{"formula": "rutile iridium oxide", "case": "Pt(Ir), 1 out of 8", "xc": "HSE06", "ΔE_sub [eV]": 1.0}
{"formula": "CdI2-type hafnium ditelluride", "case": "Pb(Hf), 1 out of 9", "xc": "rVV10", "ΔE_sub [eV]": 2.4}
{"formula": "PdZrSi", "sg": "Pnma", "case": "Ta(Zr), 1 out of 8", "xc": "r2SCAN-L", "ΔE_sub [eV]": 1.3}
{"formula": "Cu13Au2", "sg": "P-1", "case": "Hg(Au), 1 out of 4", "xc": "PBEsol", "ΔE_sub [eV]": 0.5}
{"formula": "Y4SiSb2", "sg": "I-42d", "case": "Lu(Y), 1 out of 16", "xc": "PBEsol", "ΔE_sub [eV]": 0.3}
{"formula": "AlV3Nb2", "sg": "R-3m", "case": "Hf(V), 1 out of 12", "xc": "r2SCAN", "ΔE_sub [eV]": 0.9}
{"formula": "AlGa3PAs3", "sg": "Pc", "case": "Be(Al), 1 out of 4", "xc": "HSE06", "ΔE_sub [eV]": 1.1}
{"formula": "zincblende aluminum antimonide", "case": "Cr(Al), 1 out of 16", "xc": "r2SCAN", "remark": "doubtful", "ΔE_sub [eV]": 1.7}
{"formula": "Al6Ge5", "sg": "R-3c", "case": "Sn substituting for Ge (6-fold site), 1 in 20", "xc": "PET-OMat-S (machine-learned potential)", "ΔE_sub [eV]": 0.4}
{"formula": "Pb3NiY5", "sg": "P63/mcm", "case": "Co(Ni), 1 out of 4", "xc": "r2SCAN", "ΔE_sub [eV]": 0.7}
{"formula": "TcSrO3", "sg": "C2/m", "case": "In(Tc), 1 out of 6", "xc": "HSE06", "ΔE_sub [eV]": 2.8}
{"formula": "MoTaSiC3", "sg": "P3m1", "case": "Ge(C) (next to 3 Mo and 1 Ta), 1 out of 12", "xc": "r2SCAN", "ΔE_sub [eV]": 0.8}
{"formula": "InPt7", "sg": "Fm-3m", "case": "Ge(In), 1 out of 4", "xc": "OFR2", "remark": "doubtful: it includes the strain energy of another functional's geometry", "ΔE_sub [eV]": 0.6}
{"formula": "Sn3Y2Sb", "sg": "I41/amd", "case": "In(Sn) (12-fold site), 1 out of 12", "xc": "HSE06", "remark": "doubtful: it includes the strain energy of another functional's geometry", "ΔE_sub [eV]": 0.4}
{"formula": "Al5Ag4Ca2", "sg": "Fmmm", "case": "Zn(Al) (site 3 of 3), 1 out of 15", "xc": "PET-OMat-S (machine-learned potential)", "ΔE_sub [eV]": 0.0}
{"formula": "ScYLi2Se4", "sg": "P2/m", "case": "Pb(Sc), 1 out of 4", "xc": "TM", "remark": "doubtful: it includes the strain energy of another functional's geometry", "ΔE_sub [eV]": 4.2}